DFT results

At the MACE-MPA-0+D3(BJ) (machine-learned potential) level, Mg3Cd3Zn2S8 (space group C2/m) shows a unit cell volume of 571.8 Å³, a number of atoms in the cell of 32 and a volume per atom of 17.87 Å³. According to DFT-r2SCAN, YMnNiGe2 (space group P4/nmm, no. 129) has a unit cell volume of 170.2 Å³ and a number of atoms in the cell of 10. According to PET-OMat-S (machine-learned potential), AlMo5W3 (space group Imm2, no. 44) has a unit cell volume (Z = 2) of 284.3 Å³. According to DFT-PBEsol, Sr2SnS4 (space group Ama2, no. 40) has a unit cell volume of 734.7 Å³ and a number of atoms in the cell of 28. According to DFT (LDA), CaMg3La2Ni4 (space group C222, no. 21) has a unit cell volume of 383.4 Å³, a number of formula units Z of 2 and a volume per atom of 19.17 Å³. According to MACE-MPA-0 (machine-learned potential), Pt2NiGe2 (space group Amm2) has a unit cell volume (20 atoms) of 308.7 Å³. At the DFT-r2SCAN level, BaS·8H2O (space group Amm2, no. 38) shows a unit cell volume (52 atoms) of 430.6 Å³. According to r2SCAN+U+rVV10, Li2CeMnCl8 (space group P2/m, no. 10) has a unit cell volume (Z = 1) of 285.5 Å³. At the PBE+U level, ErFeO3 (space group Pnma, no. 62) shows a unit cell volume of 227.0 Å³ and a number of atoms in the cell of 20. According to DFT-r2SCAN, MgNiGe2 (space group P4/nmm, no. 129) has a unit cell volume (Z = 2) of 126.1 Å³. At the SCAN level, PtS (space group P42/mmc, no. 131) shows a unit cell volume (4 atoms) of 72.66 Å³. According to DFT-r2SCAN, CaCoN (space group P4/nmm, no. 129) has a unit cell volume (6 atoms) of 87.00 Å³. According to DFT-r2SCAN, MnFe3Si4 (space group R3, no. 146) has a unit cell volume (hexagonal axes) of 266.9 Å³ and a number of atoms in the cell of 24. According to MS2, HfN (space group P-6m2) has a unit cell volume (2 atoms) of 23.36 Å³. At the r2SCAN+rVV10 level, Ba2CuS2Br2 (space group I4/mmm) shows a unit cell volume of 378.0 Å³ and a number of atoms in the cell of 14. At the DFT-r2SCAN level, YSe2 (space group Immm, no. 71) shows a unit cell volume of 309.7 Å³ and a number of formula units Z of 4. According to DFT-r2SCAN, CeNiPb (space group Pnma, no. 62) has a unit cell volume (12 atoms) of 272.4 Å³. At the MACE-MPA-0 (machine-learned potential) level, Ge2HfTiO8 (space group Immm, no. 71) shows a unit cell volume (24 atoms) of 257.2 Å³ and a volume per atom of 10.72 Å³. At the DFT-PBEsol level, ferroelectric LiNbO3 (space group R3c, no. 161) shows a unit cell volume (hexagonal axes, Z = 6) of 317.9 Å³. At the DFT-HSE06 level, Ta2MoAlN2 (space group P4/nmm) shows a unit cell volume (12 atoms) of 145.2 Å³ and a volume per atom of 12.10 Å³. At the DFT-HSE06 level, Cd2Hg2Te3S (space group P1, no. 1) shows a unit cell volume of 261.9 Å³, a number of formula units Z of 1 and a volume per atom of 32.73 Å³. According to DFT-r2SCAN, ZrBeB (space group P63/mmc) has a unit cell volume of 70.26 Å³ and a number of formula units Z of 2. According to DFT-HSE06, Li2CdSiSe4 (space group I-4, no. 82) has a unit cell volume (16 atoms) of 389.4 Å³. According to DFT-PBEsol, Hf5ZrO2 (space group C2) has a unit cell volume of 268.6 Å³ and a number of formula units Z of 2.